Computed values

Within optB88-vdW, TiPtSe4 (titanium platinum selenide) (space group P-3m1) is found to have a cell volume V of 136.4 Å³ and a number of atoms in the cell of 6.
SnSi2 (space group Imm2) was studied in DFT (r2SCAN), where its volume of the unit cell equals 295.3 Å³ and its number of formula units Z equals 4.
Within PET-OMAD-S (machine-learned potential), Rb3AgMg4Sb4 (rubidium silver magnesium antimonide) (space group I4mm) is found to have a volume of the unit cell of 764.6 Å³ and a number of atoms in the cell of 24.
ordered SrZr0.5Hf0.5O3 (space group I4/m) was studied in MACE-MPA-0+D3(BJ) (machine-learned potential), where its cell volume equals 278.6 Å³ and its number of atoms in the cell equals 20.
TiSSe (space group Pmn21) was studied in r²SCAN+rVV10, where its conventional cell volume (Z = 4) equals 253.0 Å³.
Within MACE-MPA-0 (machine-learned potential), ordered Ba0.5Ca0.5Cu2Si2 (space group Cmmm) is found to have a cell volume V (20 atoms) of 357.9 Å³.
Within DFT (LDA), ordered Ti0.5Hf0.5Cr2 (space group F-43m) is found to have a unit cell volume of 318.5 Å³ and a number of atoms in the cell of 24.
Within DFT (r2SCAN), YbPd2Si2 (space group I4/mmm) is found to have a cell volume V of 169.5 Å³, a number of formula units Z of 2 and a volume per atom of 16.95 Å³.
Within DFT-PBEsol, Ga2AlAs3 (gallium aluminum arsenide) (space group Cc) is found to have a volume of the conventional unit cell of 546.3 Å³ and a number of formula units Z of 4.
Pt2Ni6GeSi3 (space group Pm) was studied in SevenNet-l3i5 (machine-learned potential) (remark: doubtful: it relaxed to a cell whose proportions differ from the given one's by over 8%), where its unit cell volume equals 149.4 Å³ and its number of formula units Z equals 1.
Within MACE-MPA-0 (machine-learned potential), CoNi4 intermetallic (space group I4/m) is found to have a unit-cell volume of 109.6 Å³ and a number of atoms in the cell of 10.
Within r²SCAN+D3(BJ), ordered Sn0.25Ge0.75P (space group Pm) is found to have a cell volume V (8 atoms) of 182.9 Å³.
Within DFT-PBE, Y2CaSe4 (space group Fd-3m) is found to have a cell volume V (Z = 8) of 1739 Å³.
LuHfIn intermetallic (space group P4/nmm) was studied in DFT (r2SCAN), where its volume of the conventional unit cell (Z = 2) equals 150.2 Å³.
Fe6InSi (iron indium silicide) (space group R-3m) was studied in PET-OMat-S (machine-learned potential), where its volume of the unit cell (hexagonal axes, Z = 3) equals 294.0 Å³.
Within DFT (r2SCAN), YAuAl intermetallic (space group P-62m) is found to have a cell volume of 187.2 Å³ and a number of formula units Z of 3.